{"formula": "cubic Fr2NaInF6", "sg": "Fm-3m", "xc": "GGA-PBEsol", "remark": "doubtful", "harmonic average of the effective mass of holes over crystal directions [m_0]": 1.919}
{"formula": "NbIrSi", "sg": "F-43m", "xc": "LDA", "harmonic average of the effective mass of holes over crystal directions [m_0]": 0.361, "G_H [GPa]": 90.67, "VRH-averaged elastic modulus E [GPa]": 240.0, "C11 [GPa]": 317.9, "C12 [GPa]": 181.2}
{"formula": "GaAl2B2N5", "sg": "R3m", "xc": "r²SCAN", "harmonic average of the effective mass of holes over crystal directions [m_0]": 0.777}
{"formula": "triclinic C14H12N2O4", "sg": "P-1", "xc": "rVV10", "remark": "doubtful", "harmonic average of the effective mass of holes over crystal directions [m_0]": 3.977}
{"formula": "orthorhombic C2H6Cl5TaTe", "sg": "Cmc21", "case": "1 GPa", "xc": "rVV10", "harmonic average of the effective mass of holes over crystal directions [m_0]": 1.368}
{"formula": "monoclinic Mg5VO6", "sg": "C2/m", "xc": "vdW-DF2", "remark": "doubtful", "harmonic average of the effective mass of holes over crystal directions [m_0]": 6.203}
{"formula": "rhombohedral CaGeS2O8", "sg": "R-3m", "xc": "EV93", "harmonic average of the effective mass of holes over crystal directions [m_0]": 1.419}
{"formula": "tetragonal Zn2GeSiN4", "sg": "I-42m", "xc": "GGA-PBEsol", "harmonic average of the effective mass of holes over crystal directions [m_0]": 1.227, "G_H [GPa]": 107.2, "VRH-averaged elastic modulus E [GPa]": 273.1, "C11 [GPa]": 285.3, "C12 [GPa]": 170.5}
{"formula": "hexagonal CsNaSe", "sg": "P-6m2", "xc": "vdW-DF-cx", "harmonic average of the effective mass of holes over crystal directions [m_0]": 0.676}
{"formula": "triclinic tungsten sulfide tetrabromide", "sg": "P-1", "case": "0.5 GPa", "xc": "HSE06+D3", "remark": "doubtful", "harmonic average of the effective mass of holes over crystal directions [m_0]": 2.247}
{"formula": "rhombohedral RbRhTe2", "sg": "R-3m", "xc": "GGA-PBEsol", "harmonic average of the effective mass of holes over crystal directions [m_0]": 0.559, "G_H [GPa]": 23.80, "VRH-averaged elastic modulus E [GPa]": 60.71, "C11 [GPa]": 100.9, "C12 [GPa]": 31.77}
{"formula": "Rb2SnH6", "sg": "P-3m1", "xc": "r2SCAN+SOC", "harmonic average of the effective mass of holes over crystal directions [m_0]": 0.929}
{"formula": "Al2S2IBr", "sg": "Cm", "xc": "r2SCAN+D3(BJ)", "remark": "doubtful", "harmonic average of the effective mass of holes over crystal directions [m_0]": 0.742}
{"formula": "monoclinic BaSr5O6", "sg": "C2/m", "xc": "HSE", "remark": "doubtful", "harmonic average of the effective mass of holes over crystal directions [m_0]": 1.108}
{"formula": "CsZn2GaSe4", "sg": "I222", "xc": "r²SCAN", "harmonic average of the effective mass of holes over crystal directions [m_0]": 1.107}
{"formula": "trigonal MgZn2SeTe2", "sg": "P3m1", "xc": "revTPSS", "harmonic average of the effective mass of holes over crystal directions [m_0]": 0.289}
{"formula": "cubic Ni2SnO4", "sg": "Fd-3m", "xc": "r²SCAN", "remark": "not the ground state", "harmonic average of the effective mass of holes over crystal directions [m_0]": 2.046, "frequency of the highest optical mode at Γ in the computed cell [cm^-1]": 678.1, "largest single-site spin moment (m_max) [μ_B]": 1.673}
{"formula": "rhombohedral InGa3Se4", "sg": "R3m", "xc": "r2SCAN+D3(BJ)", "harmonic average of the effective mass of holes over crystal directions [m_0]": 0.276}
{"formula": "monoclinic MgAg2SiSe2S2", "sg": "Pc", "xc": "r²SCAN", "harmonic average of the effective mass of holes over crystal directions [m_0]": 0.959, "G_H [GPa]": 15.91, "VRH-averaged elastic modulus E [GPa]": 43.45, "frequency of the highest optical mode at Γ in the computed cell [cm^-1]": 512.2, "alloy formation enthalpy from the Pmn21 parent compounds MgAg2SiSe4 and MgAg2SiS4 [meV/atom]": 4.062, "polycrystalline Poisson's ratio ν (Hill average)": 0.366}
{"formula": "orthorhombic Cu2BiSbS2F4", "sg": "Amm2", "xc": "AM05", "remark": "doubtful", "harmonic average of the effective mass of holes over crystal directions [m_0]": 2.741}
{"formula": "Ag2CdSnS2Se2", "sg": "C2", "xc": "r²SCAN", "harmonic average of the effective mass of holes over crystal directions [m_0]": 0.218}
{"formula": "Rb2HfCl2I4", "sg": "C2/m", "xc": "vdW-DF-cx", "harmonic average of the effective mass of holes over crystal directions [m_0]": 1.225}
{"formula": "rhombohedral Ca2HgI4", "sg": "R-3m", "xc": "r2SCAN+rVV10", "harmonic average of the effective mass of holes over crystal directions [m_0]": 4.723}
{"formula": "orthorhombic C5H12Cl2N2Pd", "sg": "P212121", "case": "4.5 GPa", "xc": "r2SCAN+rVV10", "remark": "doubtful: two programs disagree under rVV10", "harmonic average of the effective mass of holes over crystal directions [m_0]": 5.457}